First-principles data

Compound  Symmetry  Method  Remark  Result
CuInS2  P2/m, monoclinic  r2SCAN  -  magnetic moment per formula unit 0.00 μB
CoCu3  P-6m2, hexagonal  HSE06  other calculations of this phase find no net moment  magnetic moment per formula unit 1.90 μB
Cr2SnTe5  P3, trigonal  r2SCAN+rVV10  the magnetic order is undecided  total spin moment 5.51 μB per formula unit
Ca3Bi2  P-3m1, trigonal  r2SCAN+rVV10  -  total spin moment 0.00 μB/formula unit
Ca2YFe3O8  P4/mmm, tetragonal  r2SCAN  -  total spin moment 0.00 μB per formula unit
ZrMn3CoCu  R3m, rhombohedral  LDA  -  net moment per formula unit 0.00 μB
U3O8  Cmmm, orthorhombic  r2SCAN  other calculations of this phase find no net moment  magnetic moment 2.00 μB/formula unit
HgZnSbI  Pmma  HSE06+D3  -  magnetic moment 0.00 μB/formula unit